First-principles data

## potassium magnesium chloride in P4/mbm, tetragonal
r²SCAN results
elastic modulus c<sub>11</sub>: 56.4 GPa
elastic modulus c<sub>12</sub>: 19.2 GPa
elastic modulus c<sub>13</sub>: 26.4 GPa
elastic modulus c<sub>33</sub>: 65.3 GPa
elastic modulus c<sub>44</sub>: 21.4 GPa
elastic modulus c<sub>66</sub>: 22.6 GPa